First-principles data

compound; symmetry; case; method; energy difference ΔE with respect to the zincblende phase [meV/atom]
wurtzite ZnS; P63mc, no. 186; initialized in the wurtzite phase; MS2; 2.45